Calculated properties

cubic Ru2AlSb in Fm-3m, #225 was studied in r²SCAN, where its volume equals 15 Å³/atom.

rhombohedral Al5P3BiSb in R3m, #160 was studied in PET-OMat-S (machine-learned potential), where its minimum optical phonon frequency ω_min at the Γ point (imaginary modes negative) equals 33.18 1/cm.

Within r²SCAN, Ba3Sr2Si2N6 in C2/c is found to have a hole band mass in a direction inclined at 22° to [100] of 0.93 mₑ, a hole mass mh at 8 degrees from [101] of 2.6 mₑ and a hole effective mass along [010] of 5.9 mₑ.

Within r²SCAN, triclinic Cu2C3S3 in P-1, #2 is found to have a bulk modulus of 62 GPa.